Calculated properties

* Sr2AuN (No. 63): DFT-r2SCAN average Bader volume of Sr 19.4 Å3, average Bader volume of Au 34.1 Å3, average Bader volume of N 21.1 Å3
* KLiCdO2 (C2/m): DFT-r2SCAN average Bader volume of K 18.4 Å3, average Bader volume of Li 3.0 Å3, average Bader volume of Cd 18.0 Å3, average Bader volume of O 16.8 Å3
* La2Pd3P (Fmmm): DFT-r2SCAN average Bader volume of La 21.3 Å3, average Bader volume of Pd 22.6 Å3, average Bader volume of P 21.2 Å3
* La$_2$AgAu$_4$Zn$_3$ (P-4m2, No. 115): DFT-r2SCAN average Bader volume of La 22.7 Å3, average Bader volume of Ag 20.3 Å3, average Bader volume of Au 25.1 Å3, average Bader volume of Zn 15.0 Å3
* Sr3In8Ge3 (Immm): DFT-r2SCAN average Bader volume of Sr 20.9 Å3, average Bader volume of In 29.2 Å3, average Bader volume of Ge 26.6 Å3
* ZrTi$_2$Ni$_2$Pd$_2$As$_4$ (Pm, No. 6): DFT-r2SCAN average Bader volume of Zr 13.5 Å3, average Bader volume of Ti 10.5 Å3, average Bader volume of Ni 13.0 Å3, average Bader volume of Pd 17.5 Å3, average Bader volume of As 20.3 Å3
* C$_8$H$_{13}$N$_3$O$_5$ (P2$_1$, No. 4): r2SCAN+rVV10 average Bader volume of C 6.4 Å3, average Bader volume of H 5.3 Å3, average Bader volume of O 16.3 Å3, average Bader volume of N 11.8 Å3
* Nb$_6$InSb (Pm-3, No. 200): DFT-r2SCAN average Bader volume of Nb 17.4 Å3, average Bader volume of In 20.7 Å3, average Bader volume of Sb 23.2 Å3
* RhPd$_4$Au (C2/m, No. 12): DFT-r2SCAN average Bader volume of Rh 14.9 Å3, average Bader volume of Pd 14.9 Å3, average Bader volume of Au 16.8 Å3
* MgCd$_2$TeO$_6$ (P2$_1$/c, No. 14): DFT-r2SCAN average Bader volume of Mg 4.7 Å3, average Bader volume of Cd 13.7 Å3, average Bader volume of Te 8.2 Å3, average Bader volume of O 12.4 Å3
* CrNi5Ir2 (Pbam): DFT-r2SCAN average Bader volume of Cr 9.6 Å3, average Bader volume of Ni 10.7 Å3, average Bader volume of Ir 16.2 Å3
* Sr$_2$PdAuAl$_4$ (Amm2, No. 38): DFT-r2SCAN average Bader volume of Sr 20.6 Å3, average Bader volume of Pd 34.4 Å3, average Bader volume of Au 37.7 Å3, average Bader volume of Al 17.3 Å3
* NaSeF$_5$ (Pnma, No. 62): DFT-r2SCAN average Bader volume of Na 8.3 Å3, average Bader volume of Se 13.1 Å3, average Bader volume of F 15.6 Å3
* RbSnBrCl$_2$ (P2$_1$/m, No. 11): r2SCAN+rVV10 average Bader volume of Rb 27.9 Å3, average Bader volume of Sn 26.4 Å3, average Bader volume of Br 40.9 Å3, average Bader volume of Cl 33.5 Å3
* Ba2OS (Pmn21): r2SCAN+rVV10 average Bader volume of Ba 26.7 Å3, average Bader volume of O 19.6 Å3, average Bader volume of S 34.7 Å3
* Sc$_2$MgCo$_9$ (R-3m, No. 166): DFT-r2SCAN average Bader volume of Sc 10.6 Å3, average Bader volume of Mg 6.0 Å3, average Bader volume of Co 14.7 Å3